Calculated properties

HfSi4C3Ge2 (space group Imm2) by rev-vdW-DF2 => unit cell volume (Z = 2) 294.9 Å³
ZrC12 (space group Fm-3m) by HSE06 hybrid DFT => unit cell volume (Z = 4) 357.6 Å³
TiNb3Co8Al4 (space group Pm-3m) by DFT (PBEsol) => unit cell volume (16 atoms) 201.2 Å³, volume per atom 12.58 Å³
Pb2HfSnO6 (space group Pmm2) by r2SCAN meta-GGA => unit cell volume (Z = 1) 140.1 Å³
V3O7 (space group Pmmn) by r2SCAN meta-GGA => unit cell volume 248.6 Å³, number of atoms in the cell 20
Sr2MgMoO6 (space group C2/m) by DFT (PBE) => unit cell volume 252.8 Å³, number of formula units Z 2
B2 TiRu (space group Pm-3m) by TPSS => unit cell volume 28.81 Å³, number of atoms in the cell 2
Ru2Rh4InGa5 (space group I4/mmm) by r2SCAN meta-GGA => unit cell volume (24 atoms) 335.8 Å³
Ti2NbVO8 (space group Pmmm) by BLYP => unit cell volume (Z = 1) 135.9 Å³
ScGaAlN3 (space group Imm2) by PET-MAD-S 1.6+D3(BJ) (machine-learned potential) => unit cell volume (12 atoms) 114.8 Å³, volume per atom 9.566 Å³
Nb6RhPt (space group Pm-3) by DFT (PBEsol) => unit cell volume 133.9 Å³, number of atoms in the cell 8
MnFe2PdNi2 (space group P4mm) by DFT (PBEsol) => unit cell volume 71.51 Å³, number of atoms in the cell 6
Cd4Sn2Se3S5 (space group Pm) by HSE06 hybrid DFT => unit cell volume (14 atoms) 396.8 Å³
PdPt2Au (space group Pmma) by r2SCAN meta-GGA => unit cell volume 1258 Å³, number of atoms in the cell 80
Zr4Co3Ru (space group Pmmm) by r2SCAN meta-GGA => unit cell volume 134.0 Å³, number of formula units Z 1
CdPbS2 (space group C2/m) by r2SCAN+rVV10 => unit cell volume 554.0 Å³, number of formula units Z 6
La3YBiSb3 (space group Amm2) by DFT (PBEsol) => unit cell volume (16 atoms) 523.7 Å³
Mg2Rh2Ge (space group C2/m) by HSE06 hybrid DFT => unit cell volume (10 atoms) 167.3 Å³
TiTaWRu3 (space group P3m1) by r2SCAN meta-GGA => unit cell volume (6 atoms) 90.11 Å³, volume per atom 15.02 Å³
Sn2CGe (space group R3m) by PET-MAD-S 1.6 (machine-learned potential) => unit cell volume (hexagonal axes, 12 atoms) 262.9 Å³
NaInGe (space group F-43m) by r2SCAN meta-GGA => unit cell volume (12 atoms) 287.8 Å³
Ti3InC (space group Cmcm) by r2SCAN meta-GGA => unit cell volume 309.0 Å³, number of atoms in the cell 20
β-HfMo2O8 by r2SCAN+rVV10 => unit cell volume 559.2 Å³, number of formula units Z 4
YB4 (space group P4/mbm) by SCAN => unit cell volume 201.4 Å³, number of formula units Z 4
Ru6CoRhAl8 (space group Cmmm) by PET-OMat-S (machine-learned potential) => unit cell volume 426.6 Å³, number of atoms in the cell 32
HfZr3N4 (space group P4/mmm) by DFT (PBE) => unit cell volume 96.16 Å³, number of formula units Z 1
Na2TcPb (space group R3m) by r2SCAN meta-GGA => unit cell volume (hexagonal axes, 240 atoms) 6098 Å³, volume per atom 25.41 Å³
Ta4RuS8 (space group P-3m1) by PBE+D3(BJ) => unit cell volume 225.2 Å³, number of atoms in the cell 13
InB3N4 (space group P-43m) by SCAN => unit cell volume 64.27 Å³, number of formula units Z 1, volume per atom 8.034 Å³
Li8SnO6 (space group P6_3cm) by MACE-MPA-0+D3(BJ) (machine-learned potential) => unit cell volume 298.3 Å³, number of formula units Z 2
ZrNCl (space group R-3m) by r2SCAN+rVV10 => unit cell volume (hexagonal axes) 311.4 Å³, number of formula units Z 6
Al3GaP2As2 (space group P-1) by HSE06 hybrid DFT => unit cell volume 356.5 Å³, number of atoms in the cell 16